Crystal  Symmetry  Functional  Remark  Result
MgSO4  No. 215  HSE06  -  unit cell volume 63.84 Å³; number of atoms in the cell 6; volume per atom 10.64 Å³
Mg3Be2Se2Te3  No. 160  r2SCAN  -  unit cell volume (hexagonal axes, 30 atoms) 791.7 Å³
Na2PtC2  P-3m1  r²SCAN+rVV10  -  unit cell volume (Z = 1) 88.65 Å³
Sr2CaZr3N6  C2/m  HSE03  -  unit cell volume (Z = 2) 337.4 Å³
Sc12SbAsSe10  No. 12  PET-OMat-S (machine-learned potential)  -  unit cell volume 1010 Å³; number of atoms in the cell 48
PdLi2  No. 191  r²SCAN+rVV10  -  unit cell volume 40.95 Å³; number of atoms in the cell 3
AlGaNP  No. 156  SevenNet-l3i5 (machine-learned potential)  -  unit cell volume (8 atoms) 123.8 Å³
K2Li2Th3P4  R-3m  r²SCAN+rVV10  -  unit cell volume (hexagonal axes, Z = 3) 882.1 Å³
Al12CuLi8Na3O24  No. 166  HSE06  -  unit cell volume (hexagonal axes, 144 atoms) 1221 Å³; volume per atom 8.480 Å³
TiSi3O8  P3m1  MACE-MPA-0 (machine-learned potential)  -  unit cell volume 227.6 Å³; number of formula units Z 1
NbTi2As3  No. 194  r2SCAN  -  unit cell volume 212.5 Å³; number of atoms in the cell 12; volume per atom 17.71 Å³
Cd2HgZnSe4  Ima2  HSE06  -  unit cell volume 882.9 Å³; number of atoms in the cell 32
ordered Si0.5Ge0.5  No. 119  PET-OMat-S (machine-learned potential)  -  unit cell volume (4 atoms) 69.59 Å³
Ba3Zr2Te7  I4/mmm  SevenNet-l3i5 (machine-learned potential)  -  unit cell volume 894.6 Å³; number of atoms in the cell 24
Pt2Y2Te5  No. 2  r²SCAN+rVV10  -  unit cell volume 2143 Å³; number of formula units Z 8
GaCa4Sb  No. 62  r2SCAN  -  unit cell volume 733.7 Å³; number of formula units Z 4; volume per atom 30.57 Å³
SrRa2F6  No. 164  HSE06  -  unit cell volume (Z = 1) 180.2 Å³
CoNi4La2Si3  No. 115  PBEsol  -  unit cell volume 155.7 Å³; number of atoms in the cell 10; volume per atom 15.57 Å³
Mn3Ge4S3Se4  R3m  PBEsol  not the ground state  unit cell volume (hexagonal axes) 804.4 Å³; number of formula units Z 3
Sn5Si4Ge  No. 160  PBEsol  -  unit cell volume (hexagonal axes) 814.4 Å³; number of formula units Z 3; volume per atom 27.15 Å³
CuAl2-type Sn2Fe  -  r2SCAN  -  unit cell volume 230.6 Å³; number of atoms in the cell 12; volume per atom 19.22 Å³
LiAlSi2O6  P21  r2SCAN  -  unit cell volume 519.2 Å³; number of formula units Z 4
In3BN2P2  No. 115  r2SCAN  -  unit cell volume (8 atoms) 134.2 Å³
Sn4Cu4Hf3  No. 8  r2SCAN  -  unit cell volume 456.1 Å³; number of atoms in the cell 22
AlAsO3  No. 148  r²SCAN+rVV10  -  unit cell volume (hexagonal axes, 30 atoms) 369.3 Å³; volume per atom 12.31 Å³
RbAsS2  No. 9  optPBE-vdW  -  unit cell volume (16 atoms) 515.8 Å³; volume per atom 32.24 Å³
Fe2Ge3O8  P4332  HSE06  -  unit cell volume (Z = 4) 571.0 Å³
Al2CuNSe2  No. 119  r2SCAN  -  unit cell volume (Z = 2) 204.5 Å³
In4PbP4Se  No. 160  r²SCAN+rVV10  -  unit cell volume (hexagonal axes) 829.5 Å³; number of atoms in the cell 30
Ga2Ag3Ti5  No. 156  r2SCAN  -  unit cell volume (Z = 1) 169.1 Å³
Ca2Ir2Ge  Immm  PBE  -  unit cell volume 208.3 Å³; number of atoms in the cell 10
Ga2BaSi2O8  No. 15  r²SCAN0  -  unit cell volume 1517 Å³; number of formula units Z 8; volume per atom 14.59 Å³